{"compound": "Fm-3m MgS(100) on I4/mmm Ba2ZnN2(001)", "method": "r2SCAN+rVV10", "work of separation W_sep [J m-2]": 0.64, "shortest film–substrate distance [Å]": 1.99, "interface dipole potential step ΔV [eV]": 1.10}
{"compound": "hexagonal WSe₂ (0001) on a cubic MgAl₂O₄ (111) substrate", "method": "r2SCAN+rVV10", "work of separation W_sep [J m-2]": 0.741, "shortest film–substrate distance [Å]": 2.43, "interface dipole potential step ΔV [eV]": 0.324}
{"compound": "TiSi₂ (001) [Fddd] on a cubic CdS (110) substrate", "method": "r2SCAN+rVV10", "remark": "this method failed a lab check: work of separation", "work of separation W_sep [J m-2]": 1.08}
{"compound": "orthorhombic V₃B₄ (112) on a rhombohedral Bi₂Se₃ (0001) substrate", "method": "r2SCAN+rVV10", "remark": "this method failed a lab check: work of separation", "work of separation W_sep [J m-2]": 1.10}
{"compound": "Pd (001)/rock salt-type SrO (001) interface", "method": "r2SCAN+rVV10", "remark": "this method failed a lab check: a work of adhesion's change between two substrates", "work of separation W_sep [J m-2]": 1.16, "W_adh (upper limit 2 × metal surface energy) [J m-2]": 1.16, "angle of contact [deg]": 117}
{"compound": "palmierite-type Ba₃V₂O₈ (011̄2) on an orthorhombic Bi₂TeO₅ (100) substrate", "method": "r2SCAN+rVV10", "work of separation W_sep [J m-2]": 0.48, "shortest film–substrate distance [Å]": 2.51, "interface dipole potential step ΔV [eV]": -0.20}
{"compound": "Fm-3m TiC(100) on Fm-3m Ar(111)", "method": "r2SCAN+rVV10", "remark": "this method failed a lab check: work of separation", "work of separation W_sep [J m-2]": 0.20}
{"compound": "Fm-3m Ni(100) on Cmcm ZrSi2(010)", "method": "r2SCAN+rVV10", "work of separation W_sep [J m-2]": 5.11, "shortest film–substrate distance [Å]": 2.17, "contact potential [eV]": -0.37}
{"compound": "Pm-3m LaPb3(100) on P21/m Zn3Mo2O9(10-2)", "method": "r2SCAN+rVV10", "remark": "this method failed a lab check: work of separation", "work of separation W_sep [J m-2]": 1.15}
{"compound": "I4/mcm CuAl2(211) on R-3m KDyS2(10-14)", "method": "r2SCAN+rVV10", "remark": "this method failed a lab check: work of separation", "work of separation W_sep [J m-2]": 0.89}
{"compound": "P2/c InNbO4(110) on Ia-3 Y2O3(110)", "method": "r2SCAN+rVV10", "work of separation W_sep [J m-2]": 2.59, "shortest film–substrate distance [Å]": 1.99, "interface dipole potential step ΔV [eV]": 1.76}
{"compound": "I-42d CuAlS2(110) on Cc Ga2Se3(010)", "method": "r2SCAN+rVV10", "work of separation W_sep [J m-2]": 1.24, "shortest film–substrate distance [Å]": 2.29, "interface dipole potential step ΔV [eV]": 0.732}